Simulation summary

With r2SCAN shifted to the HSE06 gap, we obtain for Ga2SnF8 [P-3m1] a n_∞ of 1.62, an optical dielectric constant of 2.61, a refractive index n (λ = 589 nm) of 1.65, a Δn(λ → ∞) of 0.045, a birefringence (λ = 589 nm) of 0.078 and an Abbe number of 22.
Calculations on TlSrAsS4 [P21/m, no. 11] with r2SCAN+rVV10 shifted to the HSE06 gap yield a n_∞ of 2.35, an optical dielectric constant of 5.54, a refractive index n (λ = 589 nm) of 2.49, a Δn(λ → ∞) of 0.081, a birefringence (λ = 589 nm) of 0.104 and a photon energy at which the direct absorption coefficient reaches 1 μm⁻¹ of 3.10 eV.
Calculations on AgNi(SO4)2 [P-1, no. 2] with r2SCAN+U shifted to the HSE06 gap yield a n_∞ of 2.40, an optical dielectric constant of 5.78, a refractive index n (λ = 589 nm) of 1.47, a Δn(λ → ∞) of 1.175, a birefringence (λ = 589 nm) of 0.919 and a photon energy at which the direct absorption coefficient reaches 1 μm⁻¹ of 1.30 eV.
Calculations on Ba2PtSnO6 [R-3m] with r2SCAN shifted to the HSE06 gap yield a n_∞ of 2.17, an optical dielectric constant of 4.73, a refractive index n (λ = 589 nm) of 2.26, a Δn(λ → ∞) of 0.123, a birefringence (λ = 589 nm) of 0.152 and an Abbe number of 16.
Calculations on RbAgCO3 [Ibca] with r2SCAN shifted to the HSE06 gap yield a n_∞ of 1.78, an optical dielectric constant of 3.17, a refractive index n (λ = 589 nm) of 1.82, a Δn(λ → ∞) of 0.071, a birefringence (λ = 589 nm) of 0.072 and an Abbe number of 27.
With r2SCAN+U shifted to the HSE06 gap, we obtain for potassium lithium vanadium chloride (K2LiVCl6) [Fm-3m, no. 225] a n_∞ of 1.74, an optical dielectric constant of 3.04, a refractive index n (λ = 589 nm) of 1.78, an Abbe number of 24, a photon energy at which the direct absorption coefficient reaches 1 μm⁻¹ of 3.02 eV and a calculated onset–gap separation (E_onset − E_gap) of 0.11 eV.
Calculations on K2LaAcS4 [P2/m] with r2SCAN+rVV10 shifted to the HSE06 gap yield a n_∞ of 2.11, an optical dielectric constant of 4.43, a refractive index n (λ = 589 nm) of 2.20, a Δn(λ → ∞) of 0.106, a birefringence (λ = 589 nm) of 0.129 and an Abbe number of 16.
Calculations on potassium aluminum tungstate (KAlW2O8) [P-3m1, no. 164] with r2SCAN shifted to the HSE06 gap yield a n_∞ of 1.78, an optical dielectric constant of 3.18, a refractive index n (λ = 589 nm) of 1.81, a Δn(λ → ∞) of 0.047, a birefringence (λ = 589 nm) of 0.050 and an Abbe number of 40.
Calculations on Sr3MoO6 [P1] with r2SCAN shifted to the HSE06 gap yield a n_∞ of 2.09, an optical dielectric constant of 4.37, a refractive index n (λ = 589 nm) of 2.17, a Δn(λ → ∞) of 0.021, a birefringence (λ = 589 nm) of 0.024 and an Abbe number of 19.
Calculations on K3NO4 [Pnma] with r2SCAN shifted to the HSE06 gap yield a n_∞ of 1.58, an optical dielectric constant of 2.49, a refractive index n (λ = 589 nm) of 1.59, a Δn(λ → ∞) of 0.003, a birefringence (λ = 589 nm) of 0.004 and an Abbe number of 64.
In the lab, Ta2O5 (phase not stated) shows a refractive index of 2.27 (at 488 nm) and an electronic permittivity of 4.84 (from refractive index squared). Calculations on B-tantalum pentoxide with r2SCAN shifted to the HSE06 gap yield a n_∞ of 2.18, an optical dielectric constant of 4.75, a refractive index n (λ = 589 nm) of 2.24, a Δn(λ → ∞) of 0.132, a birefringence (λ = 589 nm) of 0.152 and an Abbe number of 28.
With r2SCAN shifted to the HSE06 gap, we obtain for magnesium gallium fluoride (MgGaF5) [Immm, no. 71] a n_∞ of 1.39, an optical dielectric constant of 1.94, a refractive index n (λ = 589 nm) of 1.40, a Δn(λ → ∞) of 0.011, a birefringence (λ = 589 nm) of 0.011 and an Abbe number of 110.
With r2SCAN+rVV10 shifted to the HSE06 gap, we obtain for Rb2PbCd2Se4 [C2/m] a n_∞ of 2.46, an optical dielectric constant of 6.06, a refractive index n (λ = 589 nm) of 2.69, a Δn(λ → ∞) of 0.050, a birefringence (λ = 589 nm) of 0.055 and a photon energy at which the direct absorption coefficient reaches 1 μm⁻¹ of 2.62 eV.
Calculations on rubidium plutonium tin chloride (RbPuSnCl6) [P312, no. 149] with r2SCAN+rVV10 shifted to the HSE06 gap yield a n_∞ of 1.71, an optical dielectric constant of 2.91, a refractive index n (λ = 589 nm) of 1.73, a Δn(λ → ∞) of 0.053, a birefringence (λ = 589 nm) of 0.059 and an Abbe number of 37.
Calculations on GdDyS2Cl2 [Pmm2, no. 25] with r2SCAN+rVV10 shifted to the HSE06 gap yield a n_∞ of 2.11, an optical dielectric constant of 4.44, a refractive index n (λ = 589 nm) of 2.19, a Δn(λ → ∞) of 0.178, a birefringence (λ = 589 nm) of 0.224 and an Abbe number of 18.
Calculations on Tl3Tm2SbS6 [C2/m] with r2SCAN+rVV10 shifted to the HSE06 gap yield a n_∞ of 3.00, an optical dielectric constant of 8.99, a refractive index n (λ = 589 nm) of 3.57, a Δn(λ → ∞) of 0.043, a birefringence (λ = 589 nm) of 0.072 and a photon energy at which the direct absorption coefficient reaches 1 μm⁻¹ of 1.78 eV.
With r2SCAN+U shifted to the HSE06 gap, we obtain for cadmium iron fluoride (CdFeF5) [C2/c, no. 15] a n_∞ of 1.54, an optical dielectric constant of 2.37, a refractive index n (λ = 589 nm) of 1.56, a Δn(λ → ∞) of 0.047, a birefringence (λ = 589 nm) of 0.053 and an Abbe number of 41.
With r2SCAN+U shifted to the HSE06 gap, we obtain for radium yttrium uranium oxide (Ra2YUO6) [I4/m, no. 87] a n_∞ of 1.99, an optical dielectric constant of 3.96, a refractive index n (λ = 589 nm) of 2.03, a Δn(λ → ∞) of 0.007, a birefringence (λ = 589 nm) of 0.007 and an Abbe number of 40.
Calculations on cesium cadmium manganese chloride (Cs3CdMn2Cl9) [P-3m1, no. 164] with r2SCAN+U+rVV10 shifted to the HSE06 gap yield a n_∞ of 1.80, an optical dielectric constant of 3.23, a refractive index n (λ = 589 nm) of 1.83, a Δn(λ → ∞) of 0.000, a birefringence (λ = 589 nm) of 0.001 and an Abbe number of 35.
Calculations on potassium nickel scandium sulfide (KNiScS3) [P21/m, no. 11] with r2SCAN shifted to the HSE06 gap yield a n_∞ of 2.94, an optical dielectric constant of 8.62, a Δn(λ → ∞) of 1.595, a birefringence (λ = 589 nm) of 1.910 and a photon energy at which the direct absorption coefficient reaches 1 μm⁻¹ of 1.45 eV.
Experimentally, LiCl (Fm-3m) has an electronic permittivity of 2.79. Experimentally, LiCl (NaCl type, Fm-3m) has a refractive index of 1.662 (at 589 nm, 291 K). With r2SCAN shifted to the HSE06 gap, we obtain for wurtzite lithium chloride a n_∞ of 1.58, an optical dielectric constant of 2.49, a refractive index n (λ = 589 nm) of 1.59, a Δn(λ → ∞) of 0.004, a birefringence (λ = 589 nm) of 0.004 and an Abbe number of 53.
Calculations on CsH5I2O6F4 [P21/c] with r2SCAN shifted to the HSE06 gap yield a n_∞ of 1.67, an optical dielectric constant of 2.80, a refractive index n (λ = 589 nm) of 1.70, a Δn(λ → ∞) of 0.070, a birefringence (λ = 589 nm) of 0.078 and an Abbe number of 37.
Calculations on Na2TlAgCl6 [R3] with r2SCAN+rVV10 shifted to the HSE06 gap yield a n_∞ of 1.99, an optical dielectric constant of 3.94, a refractive index n (λ = 589 nm) of 2.24, a Δn(λ → ∞) of 0.029, a birefringence (λ = 589 nm) of 0.089 and a photon energy at which the direct absorption coefficient reaches 1 μm⁻¹ of 2.19 eV.
Calculations on rubidium actinium tungsten oxide (RbAcW2O8) [C2/m, no. 12] with r2SCAN shifted to the HSE06 gap yield a n_∞ of 1.98, an optical dielectric constant of 3.93, a refractive index n (λ = 589 nm) of 2.02, a Δn(λ → ∞) of 0.020, a birefringence (λ = 589 nm) of 0.023 and an Abbe number of 33.